DFT results

We ran r2SCAN with the coupling to phonons on CaC6 (P63/mmc) (spin-orbit: if heavy) and found that its γ (r2SCAN, with SOC correction if any) is 6.20 mJ/(mol K²).

We ran r2SCAN with the coupling to phonons on La3Pd4 (R-3) (spin-orbit: if heavy) and found that its γ (r2SCAN, with SOC correction if any) is 15.05 mJ/(mol K²).

When ScHfRh2 (Fm-3m) is calculated with Eliashberg theory (on r2SCAN's linear response, with PBEsol's spin-orbit correction), the γ (r2SCAN, with SOC correction if any) is 11.54 mJ/(mol K²), the anisotropic Eliashberg Tc (r2SCAN, with any spin-orbit correction) is 2.3 K, the electron-phonon coupling constant is 0.56, the isotropic Eliashberg Tc (r2SCAN, SOC-corrected where applicable) is 1.3 K, the superconducting gap variation across the Fermi surface (r2SCAN, SOC-corrected where applicable) is 94 % and the clean-limit λL (r2SCAN, SOC-corrected where applicable) is 43 nm.

When MoZn3 (Pm-3m) is calculated with r2SCAN with the coupling to phonons, the γ (r2SCAN, with SOC correction if any) is 2.38 mJ/(mol K²).

When Zr4In5 (I4/mmm) is calculated with r2SCAN with the coupling to phonons, the γ (r2SCAN, with SOC correction if any) is 32.57 mJ/(mol K²).

When BaRhSn4 (Cmcm) is calculated with Eliashberg theory (on r2SCAN's linear response, with PBEsol's spin-orbit correction), the γ (r2SCAN, with SOC correction if any) is 9.47 mJ/(mol K²), the anisotropic Eliashberg Tc (r2SCAN, with any spin-orbit correction) is 1.9 K, the r2SCAN e-ph coupling parameter λ (incl. SOC correction, if any) is 0.65, the isotropic Eliashberg Tc (r2SCAN, SOC-corrected where applicable) is 1.8 K, the clean-limit λL (r2SCAN, SOC-corrected where applicable) is 63 nm and the intrinsic coherence length ξ0 (r²SCAN, SOC-corrected where applicable) is 295 nm.

When Nb5Al2C3 (R-3m) is calculated with r2SCAN with the coupling to phonons, the γ (r2SCAN, with SOC correction if any) is 9.40 mJ/(mol K²).

When Ti3NbC2N2 (R-3m) (spin-orbit: if heavy) is calculated with r2SCAN with the coupling to phonons, the γ (r2SCAN, with SOC correction if any) is 11.53 mJ/(mol K²).

We ran Eliashberg theory (on r2SCAN's linear response, with PBEsol's spin-orbit correction) on NbTe3 (Cmcm) and found that its γ (r2SCAN, with SOC correction if any) is 5.96 mJ/(mol K²), its anisotropic Eliashberg Tc (r2SCAN, with any spin-orbit correction) is 0.7 K, its r2SCAN e-ph coupling parameter λ (incl. SOC correction, if any) is 0.48, its isotropic Eliashberg Tc (r2SCAN, SOC-corrected where applicable) is 0.6 K, its clean-limit λL (r2SCAN, SOC-corrected where applicable) is 85 nm and its intrinsic coherence length ξ0 (r²SCAN, SOC-corrected where applicable) is 654 nm.

We ran r2SCAN with the coupling to phonons on AgAl8 (I4/mmm) and found that its γ (r2SCAN, with SOC correction if any) is 9.46 mJ/(mol K²).

When La2PdCu3 (Fmmm) is calculated with r2SCAN with the coupling to phonons, the γ (r2SCAN, with SOC correction if any) is 17.56 mJ/(mol K²).

When ZrTi3N3 (Cm) (spin-orbit: if heavy) is calculated with r2SCAN with the coupling to phonons, the γ (r2SCAN, with SOC correction if any) is 10.85 mJ/(mol K²).

When LaMg4Pd (Pmma) is calculated with r2SCAN with the coupling to phonons, the γ (r2SCAN, with SOC correction if any) is 15.80 mJ/(mol K²).